Calculated properties

Crystal	Space group	Case	Method	Remark	Result
NbThKO5	P4/nmm	-	r2SCAN	-	mass density 5.24 g/cm3; E_compound − E_competing phases 124 meV atom⁻¹; cohesive energy of the solid 6.61 eV atom⁻¹
SnSbF	P-6m2	at 4 GPa	LDA (VWN)	-	calculated bandgap 0.00 eV
SnIrTh	P-62m	-	r2SCAN	-	mass density 13.23 g/cm3; cohesive energy of the solid 6.38 eV atom⁻¹; total density of states (TDOS) at EF 0.21 per eV per atom
Al4PAs2Sb	Cm	-	HSE06	-	calculated lowest direct band-gap energy E_dir 1.678 eV
delafossite CuLaO2	R-3m	-	PBEsol	-	lowest Γ-point phonon frequency excluding acoustic modes (imaginary reported as negative) 113.5 1/cm; average κL at 300 K 13.54 W/(m·K); lattice thermal conductivity perpendicular to the c axis at 300 K 12.12 W/(m·K); isotropic average of the lattice thermal conductivity tensor at 300 K in the absence of isotopic disorder 13.60 W/(m·K)
Yb3BaO4	Pm-3m	-	r2SCAN	-	average volume per atom 15.8 Å^3/atom
GeSn4SiN8	Pm	-	HSE06@PBE	-	calculated bandgap 2.10 eV
B2 ruthenium monoaluminide	-	under biaxial strain of +2.4% in the (001) plane	PBE	-	in-plane ρλ product 5.898 10⁻¹⁶ Ω m²; ρλ along the c-axis 5.271 10⁻¹⁶ Ω m²
TaMnB	P-62m	double counting: fixed, kelvin: 600	PBEsol+DMFT at 600 K with a fixed double counting, paramagnetic	-	DMFT bandgap Eg in the PM phase 0.0 eV; DMFT quasiparticle mass enhancement m*/mb 1.3; linear specific-heat coefficient γ (DMFT, per f.u.) 3.3 mJ/(mol K²); largest long-lived local moment along one axis in paramagnetic DMFT 0.2 μB; max. local √⟨m_z²⟩ (DMFT) 1.84 μB
In3HgPd4	P4/mmm	-	PBEsol	-	formation energy -0.47 eV atom⁻¹
RhAgK2Cl6	P2_1/c	-	HSEsol	-	calculated minimum direct band gap 2.60 eV; mass density 3.53 g/cm3; E_compound − E_competing phases 4 meV atom⁻¹
zirconium monosulfide	P4/nmm	shear strain of +4.5% between the [100] and [001] directions	LDA	doubtful	average electron speed at the Fermi level 5.069 10⁵ m/s